Computed values

Formula & Symmetry & System & Method & Result \\
\hline
rhombohedral AlZn$_2$IrSc$_4$ & R-3m, no. 166 & - & DFT (r2SCAN) & Fermi-level density of states g(E$_F$) in the presence of SOC 0.51 per eV per atom; E$_{coh}$ with spin-orbit coupling 4.26 eV atom⁻¹ \\
rhombohedral NiBa$_3$O$_4$ & R-3c, no. 167 & - & DFT (r2SCAN) & theoretical density 6.02 g cm⁻³; E$_{hull}$ (compound itself excluded from the hull) 38 meV per atom; cohesive energy 5.12 eV atom⁻¹ \\
tetragonal Pd$_2$ZrHf$_2$ & P4/mbm, no. 127 & - & DFT (r2SCAN) & L* 82; CIELAB a* (+ red, − green) -4; b* value 9; C* value in CIELAB color space 9 \\
CoZnSb & F-43m & 121Sb Mössbauer spectrum & DFT (r2SCAN) & Sb isomer shift δ (vs. InSb) 1.77 mm/s; e²qQ for Sb 0.00 mm/s \\